Computed values

Q: What does r²SCAN+U give for Au<sub>2</sub>O<sub>7</sub>V<sub>2</sub> (C2/c, monoclinic)?
A: The unit-cell volume (Z = 4) is 711.0 Å³.

Q: What does hybrid DFT (HSE06) give for chromium aluminium carbide (R3m, rhombohedral)?
A: The unit-cell volume (hexagonal axes) is 128.2 Å³, the number of formula units Z is 3 and the volume per atom is 10.69 Å³.

Task: estimate the r²SCANh result for BaBiFO<sub>2</sub> (P4/nmm, tetragonal).
Answer: unit-cell volume (Z = 2) 188.7 Å³

Task: estimate the DFT (PBEsol) result for GaP (R-3m).
Answer: unit-cell volume (hexagonal axes) 241.9 Å³ and number of atoms in the cell 12

Task: estimate the DFT (r2SCAN) result for InOY<sub>3</sub> (Pm-3m, cubic).
Answer: unit-cell volume (5 atoms) 108.7 Å³

Q: What does r²SCAN+rVV10 give for Al(OH)F<sub>2</sub>·H<sub>2</sub>O (Cm, monoclinic)?
A: The unit-cell volume is 130.7 Å³ and the number of atoms in the cell is 16.

Q: What does rev-vdW-DF2 give for thorium triselenide (P2<sub>1</sub>/m, monoclinic)?
A: The unit-cell volume is 231.2 Å³, the number of atoms in the cell is 8 and the volume per atom is 28.90 Å³.

Q: What does SevenNet-l3i5 (machine-learned potential) give for Mn4Fe2Pd2Co3Ni (I4mm) (remark: doubtful: it relaxed to a cell whose proportions differ from the given one's by over 8%)?
A: The unit-cell volume is 314.2 Å³ and the number of formula units Z is 2.

Task: estimate the DFT-LDA result for Cd<sub>3</sub>HgTe<sub>4</sub> (P-4m2, tetragonal).
Answer: unit-cell volume 264.8 Å³ and number of formula units Z 1

Q: What does DFT (PBE) give for Ni<sub>3</sub>Pd<sub>2</sub> (C2/m, monoclinic)?
A: The unit-cell volume is 128.0 Å³ and the number of atoms in the cell is 10.

Q: What does DFT (PBEsol) give for CoGa<sub>5</sub>U (P4/mmm, tetragonal)?
A: The unit-cell volume (7 atoms) is 115.1 Å³.

Task: estimate the mBEEF result for magnesium fluorotitanate (C2/m, monoclinic) (remark: doubtful).
Answer: unit-cell volume (Z = 2) 226.4 Å³ and volume per atom 14.15 Å³

Task: estimate the DFT (PBE) result for Li<sub>3</sub>Pd (Pm-3m, cubic).
Answer: unit-cell volume 59.23 Å³, number of atoms in the cell 4 and volume per atom 14.81 Å³

Task: estimate the DFT (r2SCAN) result for MoNpO<sub>6</sub>Tl (P-31c, trigonal).
Answer: unit-cell volume (Z = 2) 314.8 Å³ and volume per atom 17.49 Å³

Q: What does DFT (r2SCAN) give for MnNb<sub>3</sub> (Immm, orthorhombic)?
A: The unit-cell volume is 129.2 Å³, the number of formula units Z is 2 and the volume per atom is 16.15 Å³.

Task: estimate the DFT (r2SCAN) result for Mg3Al2O6 (R-3m).
Answer: unit-cell volume (hexagonal axes, 132 atoms) 1308 Å³ and volume per atom 9.910 Å³